Crystal  Space group  System  Method  E_strain [meV/atom]  Mean in-plane normal stress in the tension-positive convention [GPa]
Sr2Sb2O2S3  C2/m  +2.4% biaxial strain in the (001) plane, other dimensions held  MACE-MPA-0 (machine-learned potential)  8.395  2.353